Simulation summary

With DFT-PBEsol, we obtain for Pt3Pd7 (space group C2/m) a unit cell volume of 293.1 Å³, a number of atoms in the cell of 20 and a volume per atom of 14.65 Å³. Calculations on SnGe3Se3Te (space group R3m) with SevenNet-l3i5 (machine-learned potential) yield a unit cell volume (hexagonal axes) of 629.1 Å³ and a number of atoms in the cell of 24. With DFT-r2SCAN, we obtain for PuPoO4 (space group I41/amd) a unit cell volume of 319.2 Å³ and a number of atoms in the cell of 24. Calculations on Sn2Sb2O7 (space group C2/m) with DFT-PBEsol yield a unit-cell volume (22 atoms) of 296.9 Å³.